Computed values

According to r²SCAN, a vacancy of Hf next to interstitial H in HfO2 [Pca21] (remark: the host may rearrange around v_Hf–H_i(0); the host may rearrange around v_Hf(-1); v_Hf can rearrange into a lower defect) has a binding energy (positive if they attract) (v_Hf(-1) + H_i(+1) → v_Hf–H_i(0)) of 1.57 eV.